Ba₃Nb₂SnO₉ (P-3m1, #164), +2% biaxial strain parallel to (10-10) by r²SCAN -> lattice constant c 7.265 Å, density 6.659 g/cm³, mean distance to the nearest neighbour 2.231 Å, shortest distance from Sn to its first shell of neighbours 2.069 Å, longest distance from Sn to its first shell of neighbours 2.100 Å, strain normal to the (10-10) plane -1.490 %
InGa₂ (I4/mmm, #139), +1% biaxial strain parallel to (001) by r²SCAN (remark: doubtful: the k-mesh, or the interpolation on it, may be too coarse) -> lattice constant c 10.91 Å, density 6.632 g/cm³, mean distance to the nearest neighbour 2.930 Å, shortest distance from Ga to its first shell of neighbours 2.829 Å, longest distance from Ga to its first shell of neighbours 3.465 Å, strain normal to the (001) plane -0.555 %